Simulation summary

rhombohedral CrNb2ZrC4 (R3m) by PBEsol → DOS near EF (about ±0.2 eV) 0.461 states/eV per atom, spin polarization P close to the Fermi level 24.85 %, maximum spin magnetic moment on a single atom 1.608 μ_B
tetragonal CoFeScB2 (I-4m2) by r²SCAN + spin-orbit coupling → anisotropy constant K 0.74 MJ/m³, magnetic anisotropy energy (MAE) 0.12 meV per magnetic atom, magnetocrystalline anisotropy field μ₀H_A 3.1 T, hardness parameter κ 1.61, theoretical (BH)_max 72 kJ/m³, total spin magnetisation (μ₀M_spin) 0.60 T
tetragonal Rh2RuCuSc8 (I4/mmm) by PBEsol → bulk modulus B0 76 GPa
monoclinic C10H5Ag2N3O4 (Cc) by r²SCAN+rVV10 → stiffness matrix element C46 21.6 GPa
KF(100)/Bi2TeO6(010) interface by r²SCAN+rVV10 → work per unit area to separate the interface into two free surfaces 0.770 J/m^2, d_min (film–substrate) 2.29 Å, dipole-induced potential shift at the interface -2.88 eV
La2O2S(0001)/Ba4As2O(001) stack by r²SCAN+rVV10 with HSE06 band edges → valence band discontinuity ΔEv (positive if higher in La2O2S) -2.33 eV, conduction band discontinuity ΔEc (positive if higher in La2O2S) 0.62 eV
tetragonal CeTl9Te6 (I4/m) by r²SCAN+rVV10 → me* 0.22 m_0
Fe2Ge3 (P-4c2) by LDA → theoretical bandgap energy 0.06 eV
tetragonal protactinium(IV) chloride (I4_1/a) by r²SCAN+rVV10 → conduction-band density-of-states effective mass 12 m_0, effective density of states for electrons at room temperature 1e+21 cm⁻³, energy difference from the first conduction band to the next with the same spin 0.00 eV, exchange splitting between the conduction band minima of the two spin channels 0.63 eV, m*_DOS,h 26 m_0, Nv at room temperature 3.4e+21 cm⁻³
rhombohedral N3H12CsGe4Br12 (R3) by r²SCAN+rVV10 → ΔE vs. competing phases -2 meV/atom
UCo4B4 (P42/nmc) by r2SCAN → U atomic magnetic moment μ(U) 1.48 μ_B
Sc3Au4Zn (P4/mmm) by r2SCAN → Sc 3d PDOS at EF (states/eV/Sc atom) 0.71, Au 5d PDOS at EF (states/eV/Au atom) 0.078, Zn 3d PDOS at EF (states/eV/Zn atom) 0.004
tetragonal SnPd7Sb2Te2 (I4/mmm) by r2SCAN → theoretical energy gap including spin-orbit interaction 0.00 eV
tetragonal Ga2Fe4Mn2C (P4/mmm) by r2SCAN → reflectivity for light of wavelength 450 nm 45 %, reflectivity for light of wavelength 550 nm 53 %, reflectivity for light of wavelength 633 nm 56 %, reflectivity for light of wavelength 650 nm 57 %
monoclinic PaNa3I6Br2 (C2/m) by r²SCAN+rVV10 → convex hull distance ΔE_hull 77 meV/atom, cohesive energy Ec 3.12 eV/atom, crystal density 4.38 g/cc, ΔHf (incl. SOC) -1.299 eV/atom
orthorhombic LaSiH (Cmcm) by HSE06 → crystal density 5.22 g/cc, ΔE vs. competing phases -75 meV/atom